DFT results

Calculations on a K_Ba center in BaMg2Bi2 (space group P-3m1, no. 164) with HSE yield an ε(1−/0) − Ev of 0.02 eV and an Ec − ε(1−/0) of 1.10 eV. Calculations on interstitial H in K2UO4 (space group I4/mmm) with HSE yield an ε(0/1+) − Ev of 2.37 eV and an Ec − ε(0/1+) of 1.54 eV. Calculations on interstitial H next to interstitial H in h-BN (space group P63/mmc) with r²SCAN yield an ε(2−/0) − Ev of 4.34 eV. Calculations on a vanadium dopant on a Sn site in Ag2SnTeSe2 (space group Cmc21, no. 36) with HSE yield an ε(1−/0) − Ev of 0.35 eV and an Ec − ε(1−/0) of 0.39 eV. Calculations on an I_O center in non-crystalline O0.625Al0.25Hf0.125 (averaged over sites) with HSE (remark: this method failed its lab check; a learned potential made the glass) yield an ε(1−/0) − Ev of 4.84 eV, an Ec − ε(1−/0) of 0.89 eV, an ε(1−/1+) − Ev of 4.85 eV and an Ec − ε(1−/1+) of 0.88 eV. With r2SCAN with HSE06 band edges, we obtain for a V_Ba center in BaY4Si5O17 (space group P21/m, no. 11) an ε(2−/1−) − Ev of 2.05 eV and an Ec − ε(2−/1−) of 4.59 eV. Calculations on an O_Cl center in ErMoO4Cl (space group C2/m, no. 12) with HSE (remark: 4f levels left out) yield an ε(0/1+) − Ev of 1.93 eV, an Ec − ε(0/1+) of 1.83 eV, an ε(1−/0) − Ev of 1.97 eV and an Ec − ε(1−/0) of 1.78 eV. Calculations on a N_O center in BaPdTeO6 (space group P312, no. 149) with DD-RSH-CAM yield an ε(0/1+) − Ev of 0.31 eV, an Ec − ε(0/1+) of 4.62 eV, an ε(1−/0) − Ev of 3.86 eV and an Ec − ε(1−/0) of 1.07 eV. With r2SCAN+rVV10 with HSE06 band edges, we obtain for a Ge_Se center in beta-GeSe2 (crystallographic site 4e, x/a = 0.17, y/b = 0.02, z/c = 0.19) an ε(0/2+) − Ev of 0.42 eV, an Ec − ε(0/2+) of 2.02 eV, an ε(2−/1−) − Ev of 1.79 eV and an Ec − ε(2−/1−) of 0.64 eV. With r2SCAN with HSE06 band edges, we obtain for a Li_Mg center in Mg2InPN4 (space group Pmn21, no. 31) (remark: further charges may be stable) an ε(1−/0) − Ev of 0.94 eV and an Ec − ε(1−/0) of 2.28 eV. With r²SCAN, we obtain for Hf_In-C_O in bixbyite In2O3 (remark: at or just beyond a band edge in HSE06) an ε(1−/0) − Ev of 2.16 eV. With r2SCAN with HSE06 band edges, we obtain for Co on Li's site in Li8Nb2O9 (space group P-1) (site 2i at 0.29 0.63 0.05) (remark: further charges may be stable) an ε(3+/4+) − Ev of 0.48 eV, an Ec − ε(3+/4+) of 4.46 eV, an ε(2+/3+) − Ev of 1.26 eV, an Ec − ε(2+/3+) of 3.68 eV, an ε(1+/2+) − Ev of 2.45 eV and an Ec − ε(1+/2+) of 2.48 eV. With r2SCAN with HSE06 band edges, we obtain for an I_Te center in Cu2TiTe3 (space group C2/m, no. 12) (atomic position 4i: 0.09, 0, 0.83) an ε(0/1+) − Ev of 0.28 eV and an Ec − ε(0/1+) of 0.11 eV. Calculations on V_O-Al_Ti in anatase TiO2 with HSE yield an ε(1+/2+) − Ev of 0.58 eV and an Ec − ε(1+/2+) of 3.07 eV. Calculations on a Zn_Cu center in Cu2MgSiTe4 (space group I-42m, no. 121) with HSE (remark: further charges may be stable) yield an ε(0/1+) − Ev of 1.52 eV and an Ec − ε(0/1+) of 0.04 eV. Calculations on a V_Al center in GaAlO3 (space group R32, no. 155) with r2SCAN with HSE06 band edges yield an ε(3−/2−) − Ev of 2.71 eV and an Ec − ε(3−/2−) of 3.32 eV. Calculations on a substitutional Dy impurity at the Ag site in RbAg3S2 (space group C2/m) (4i position, fractional coordinates 0.4, 0, 0.35) with r2SCAN with HSE06 band edges (remark: further charges may be stable; 4f levels left out) yield an ε(1+/2+) − Ev of 1.06 eV, an Ec − ε(1+/2+) of 0.08 eV, an ε(0/1+) − Ev of 1.12 eV and an Ec − ε(0/1+) of 0.02 eV. With r2SCAN with HSE06 band edges, we obtain for Al on Sn's site in Bi12SnO20 (space group I23) (remark: further charges may be stable) an ε(1−/1+) − Ev of 0.59 eV and an Ec − ε(1−/1+) of 2.92 eV. With HSE, we obtain for O vacancy in Ba3Sc(CO3)F7 (space group Cmcm) (site 8g at 0.1 0.59 0.25) (remark: further charges may be stable) an ε(2−/1−) − Ev of 7.07 eV and an Ec − ε(2−/1−) of 0.07 eV. Calculations on a Cu_i center in chalcostibite CuSbS2 (space group Pnma, no. 62) with r2SCAN+rVV10 with HSE06 band edges yield an ε(1−/1+) − Ev of 1.22 eV and an Ec − ε(1−/1+) of 0.40 eV. With HSE, we obtain for V_O-V_O in bixbyite Y2O3 an ε(0/1+) − Ev of 4.57 eV, an Ec − ε(0/1+) of 1.08 eV, an ε(1−/0) − Ev of 5.22 eV and an Ec − ε(1−/0) of 0.44 eV. Calculations on N_As-Ga_As in ZB GaAs with HSE (remark: at or just beyond a band edge in HSE06) yield an ε(1+/2+) − Ev of -0.07 eV and an Ec − ε(1+/2+) of 1.42 eV. Calculations on a Si_N center in C2H9BKN (space group P21/c, no. 14) with HSE yield an ε(0/1+) − Ev of 1.15 eV, an Ec − ε(0/1+) of 3.87 eV, an ε(1−/0) − Ev of 3.67 eV and an Ec − ε(1−/0) of 1.35 eV. With r2SCAN with HSE06 band edges, we obtain for Li on Mg's site in Mg2GaSbN4 (space group Pmn21) (remark: further charges may be stable) an ε(1−/0) − Ev of 0.99 eV and an Ec − ε(1−/0) of 1.65 eV. Calculations on a N_Te center in NaPrTe2 (space group Fd-3m, no. 227) with HSE (remark: further charges may be stable; 4f levels left out) yield an ε(1−/1+) − Ev of 0.08 eV and an Ec − ε(1−/1+) of 1.55 eV. Calculations on interstitial Mg in Bi2MgO4 (space group C2/m) with HSE (remark: further charges may be stable) yield an ε(1+/2+) − Ev of 2.82 eV, an Ec − ε(1+/2+) of 0.41 eV, an ε(0/1+) − Ev of 3.18 eV and an Ec − ε(0/1+) of 0.05 eV. Calculations on a V_O center in Ba2AlNbO6 (space group Fm-3m, no. 225) with DD-RSH-CAM yield an ε(1+/2+) − Ev of 3.94 eV, an Ec − ε(1+/2+) of 1.62 eV, an ε(0/1+) − Ev of 4.26 eV, an Ec − ε(0/1+) of 1.30 eV, an ε(1−/0) − Ev of 5.05 eV and an Ec − ε(1−/0) of 0.51 eV. With HSE, we obtain for a V_Sr center in SrMgB2O5 (space group P21/c, no. 14) an ε(1−/0) − Ev of 1.11 eV, an Ec − ε(1−/0) of 5.51 eV, an ε(2−/1−) − Ev of 1.36 eV and an Ec − ε(2−/1−) of 5.26 eV. Calculations on a C_N center in Ba2ZnN2 (space group I4/mmm, no. 139) with HSE yield an ε(0/1+) − Ev of 0.41 eV, an Ec − ε(0/1+) of 0.87 eV, an ε(1−/0) − Ev of 0.90 eV and an Ec − ε(1−/0) of 0.38 eV. Calculations on an O_N center in luzonite-type In0.25Ga0.75N with HSE yield an ε(0/1+) − Ev of 2.13 eV and an Ec − ε(0/1+) of 0.02 eV. Calculations on a H_i center in CaAs (space group P-62m, no. 189) with r2SCAN+rVV10 with HSE06 band edges yield an ε(1−/0) − Ev of 0.05 eV and an Ec − ε(1−/0) of 0.34 eV. With r2SCAN with HSE06 band edges, we obtain for a Ti_i center in LiNbO3-type ZnTiO3 (remark: further charges may be stable) an ε(3+/4+) − Ev of 2.92 eV, an Ec − ε(3+/4+) of 1.65 eV, an ε(2+/3+) − Ev of 3.32 eV and an Ec − ε(2+/3+) of 1.25 eV.